DFT results

Al2Zn3Se6 (R3, #146), electron transport by HSE06 with spin–orbit coupling → highest power factor normalised by the relaxation time at 900 K with a Seebeck coefficient of magnitude no less than 100 microvolts per K 9.0 ×10¹⁰ W/(m K² s)
Hf2Ba5S11 (P-1, #2) by r2SCAN meta-GGA → net spin moment 0.0 μ_B/atom